Computed values

Calculations on Ta migration by the interstitial mechanism in ZnS (F-43m) (zinc-blende, charge +2, unpaired electrons: 3) with DFT-r2SCAN (remark: If the spin changes on the way, to 1 unpaired electrons, the barrier in r2SCAN could be as low as 1.21 eV; If the spin changes on the way, to 1 unpaired electrons, the barrier in HSE06 could be as low as 1.48 eV) yield a three-dimensional migration energy of 1.49 eV.

Calculations on diffusion of interstitial Hf in zinc-blende gallium antimonide (No. 216) (1+ charge state, unpaired electrons: 3) with DFT-r2SCAN (remark: If the spin changes on the way, to 1 unpaired electrons, the barrier in r2SCAN could be as low as 1.19 eV) yield a three-dimensional migration energy of 1.57 eV.

Calculations on diffusion of interstitial S in wurtzite aluminum nitride (No. 186) (2- charge state) with DFT-r2SCAN (remark: r2SCAN's barrier changed by +0.35 eV from the smaller supercell to the larger, so it may not be converged in the cell's size) yield a 2D migration barrier in the (0 0 1) plane of 1.05 eV and an upper bound on the 3D migration barrier of 1.68 eV.

With DFT-r2SCAN, we obtain for migration of the Sn_Al–Vac_Al pair in θ-alumina (2- charge state) (remark: The r2SCAN search in the smaller supercell gave a path whose top lies 0.3 eV above this path's highest saddle in that same cell; this method missed its lab check) an energy barrier to migration along [0 1 0] of 2.73 eV.

With DFT-r2SCAN, we obtain for diffusion of interstitial Ag in zinc-blende indium phosphide (No. 216) (1+ charge state) a three-dimensional migration energy of 0.44 eV.

With RPA+ on HSE06's orbitals, we obtain for migration of the In_Cd–Vac_Cd pair in zinc-blende cadmium telluride (1- charge state) (remark: this method missed its lab check) a three-dimensional diffusion barrier of 1.37 eV.

Calculations on diffusion of interstitial He in zinc-blende boron arsenide (neutral charge state) with DFT-r2SCAN (remark: this method missed its lab check) yield a three-dimensional diffusion barrier of 1.27 eV.

With RPA+ on r2SCAN's orbitals, we obtain for Hf migration by the interstitial mechanism in ZnTe (zinc-blende, charge +1, unpaired electrons: 3) (remark: The search reached its limit of time before it had tried every likely hop, so a lower path is likelier than usual; If the spin changes on the way, to 1 unpaired electrons, the barrier in r2SCAN could be as low as 0.99 eV; this method missed its lab check) a three-dimensional diffusion barrier of 1.70 eV.

Calculations on diffusion of interstitial F in ordered crystalline IGZO (1- charge state) with DFT-HSE06 (remark: this method missed its lab check) yield an energy barrier to migration along [0 1 0] of 1.02 eV.

With DFT-HSE06, we obtain for La migration by the vacancy mechanism in SnO2 (P42/mnm) (rutile, on Sn's site, paired with a vacancy of Sn, charge -5) (remark: The guest and the vacancy have formal charges of one sign, so they may repel, and be kept together only by the definition) a migration energy (E_m) parallel to [0 0 1] of 3.50 eV and an energy of the highest-lying transition state in which the impurity atom moves of 1.38 eV.

Calculations on diffusion of interstitial Fe in zircon-type hafnium silicate (3+ charge state, unpaired electrons: 5) with DFT-HSE06 (remark: this method missed its lab check) yield an energy barrier to migration along [0 0 1] of 0.40 eV.

With r2SCAN on a learned potential's paths, we obtain for diffusion of interstitial Ba in tetragonal barium titanate (No. 99) (ion charge: 2, path: the easiest) a migration energy barrier of 0.44 eV.

With DFT-HSE06, we obtain for diffusion of interstitial Mn in zinc-blende gallium phosphide (No. 216) (2+ charge state, unpaired electrons: 5) a three-dimensional migration energy of 0.96 eV.

Calculations on migration of the Si_Y–Vac_Y pair in bixbyite yttrium oxide (No. 206) (2- charge state) with DFT-HSE06 yield a three-dimensional migration energy of 2.83 eV and an energy of the highest-lying transition state in which the impurity atom moves of 2.15 eV.

With DFT-r2SCAN, we obtain for diffusion of interstitial Pd in β-gallium oxide (No. 12) (neutral charge state) a migration energy (E_m) parallel to [0 1 0] of 0.46 eV, an upper-bound migration barrier for 2D percolation within the (2 0 -1) plane of 1.98 eV and an upper bound on the 3D migration barrier of 2.47 eV.

With CCSD(T) embedded in RPA+, we obtain for diffusion of interstitial N in zinc-blende aluminum arsenide (neutral charge state, unpaired electrons: 1) (remark: The program warned of lost_moment) a three-dimensional diffusion barrier of 1.75 eV.

With DFT-HSE06, we obtain for diffusion of interstitial Fe in bulk 2H-molybdenum disulfide (neutral charge state, unpaired electrons: 2) (remark: By the program's test, r2SCAN's top is a crossing of two electronic states, and not a smooth saddle; In r2SCAN, at the highest saddle, 1.0 electrons are in levels that lie above the host's conduction edge or under 0.15 eV below it, so they may be the host's, and the defect may not hold this charge there; In earlier runs, with structures that HSE06 relaxed itself, its barrier was 0.41 eV, so r2SCAN's may not suit this or the later methods; this method missed its lab check) a migration energy barrier E_m within the (0 0 1) plane of 0.28 eV.

With DFT-r2SCAN, we obtain for diffusion of interstitial P in α-quartz germanium dioxide (No. 152) (5+ charge state) a migration energy (E_m) parallel to [0 0 1] of 2.29 eV and an upper bound on the 3D migration barrier of 2.59 eV.

Calculations on Co migration by the interstitial mechanism in ZrO2 (monoclinic, charge +2, unpaired electrons: 1) with DFT-r2SCAN (remark: If the spin changes on the way, to 3 unpaired electrons, the barrier in r2SCAN could be as low as 2.90 eV; If the spin changes on the way, to 3 unpaired electrons, the barrier in HSE06 could be as low as 2.59 eV; this method missed its lab check) yield an energy barrier to migration along [1 0 1] of 3.29 eV.

With RPA+ on HSE06's orbitals, we obtain for O migration by the vacancy mechanism in ZnO (wurtzite, charge +2) (remark: not checked against measurements) a migration energy for a nearest-neighbour jump of 3.21 Å of 1.64 eV.

Calculations on migration of the F_O–Vac_O pair in hexagonal lanthanum oxide (3+ charge state) with DFT-r2SCAN (remark: The guest and the vacancy have formal charges of one sign, so they may repel, and be kept together only by the definition; this method missed its lab check) yield a migration energy barrier E_m within the (0 0 1) plane of 0.65 eV.

With DFT-HSE06, we obtain for N migration by the interstitial mechanism in WSe2 (P63/mmc) (bulk 2H, charge 0, unpaired electrons: 1) a 2D migration barrier in the (0 0 1) plane of 2.16 eV.

With DFT-HSE06, we obtain for diffusion of interstitial N in wurtzite beryllium oxide (No. 186) (1- charge state) a three-dimensional migration energy of 1.89 eV.

Calculations on diffusion of interstitial B in rock-salt magnesium oxide (No. 225) (3+ charge state) with DFT-HSE06 yield a three-dimensional migration energy of 2.61 eV.